1. LaY2Rh9 (R-3m, no. 166): r²SCAN imaginary part of the dielectric constant due to interband transitions at 3 eV 15, imaginary part of the dielectric constant due to interband transitions at 5 eV 7.6
2. Ca2Cu3ZnGe4 (P-4m2): r²SCAN imaginary part of the dielectric constant due to interband transitions at 0.5 eV 71, imaginary part of the dielectric constant due to interband transitions at 0.75 eV 31, imaginary part of the dielectric constant due to interband transitions at 1 eV 20, imaginary part of the dielectric constant due to interband transitions at 1.25 eV 19, imaginary part of the dielectric constant due to interband transitions at 1.5 eV 16, imaginary part of the dielectric constant due to interband transitions at 2 eV 7.1
3. AuIn (Cmcm, no. 63): r²SCAN imaginary part of the dielectric constant due to interband transitions at 0.5 eV 44, imaginary part of the dielectric constant due to interband transitions at 0.75 eV 50, imaginary part of the dielectric constant due to interband transitions at 1 eV 64, imaginary part of the dielectric constant due to interband transitions at 1.25 eV 46, imaginary part of the dielectric constant due to interband transitions at 1.5 eV 34, imaginary part of the dielectric constant due to interband transitions at 2 eV 23
4. AgCo2Te4 (Fd-3m, no. 227): r²SCAN imaginary part of the dielectric constant due to interband transitions at 3 eV 9.5, imaginary part of the dielectric constant due to interband transitions at 5 eV 6.7
5. Sn2SbTe4 (Cmmm): r²SCAN+rVV10 imaginary part of the dielectric constant due to interband transitions at 0.5 eV 25, imaginary part of the dielectric constant due to interband transitions at 0.75 eV 4.3, imaginary part of the dielectric constant due to interband transitions at 1 eV 4.9, imaginary part of the dielectric constant due to interband transitions at 1.25 eV 13, imaginary part of the dielectric constant due to interband transitions at 1.5 eV 24, imaginary part of the dielectric constant due to interband transitions at 2 eV 36
6. Ca5RhAu4 (P4/mmm, no. 123): r²SCAN imaginary part of the dielectric constant due to interband transitions at 0.5 eV 43, imaginary part of the dielectric constant due to interband transitions at 0.75 eV 19, imaginary part of the dielectric constant due to interband transitions at 1 eV 15, imaginary part of the dielectric constant due to interband transitions at 1.25 eV 17, imaginary part of the dielectric constant due to interband transitions at 1.5 eV 12, imaginary part of the dielectric constant due to interband transitions at 2 eV 6.4
7. Hg3Tl6SeS2 (C2/m, no. 12): r²SCAN+rVV10 imaginary part of the dielectric constant due to interband transitions at 0.5 eV 2.2, imaginary part of the dielectric constant due to interband transitions at 0.75 eV 1.3, imaginary part of the dielectric constant due to interband transitions at 1 eV 1.5, imaginary part of the dielectric constant due to interband transitions at 1.25 eV 2.6, imaginary part of the dielectric constant due to interband transitions at 1.5 eV 6.4, imaginary part of the dielectric constant due to interband transitions at 2 eV 10
8. La3Pd4Ga4 (Immm, no. 71): r²SCAN imaginary part of the dielectric constant due to interband transitions at 0.5 eV 66, imaginary part of the dielectric constant due to interband transitions at 0.75 eV 42, imaginary part of the dielectric constant due to interband transitions at 1 eV 34, imaginary part of the dielectric constant due to interband transitions at 1.25 eV 32, imaginary part of the dielectric constant due to interband transitions at 1.5 eV 27, imaginary part of the dielectric constant due to interband transitions at 2 eV 17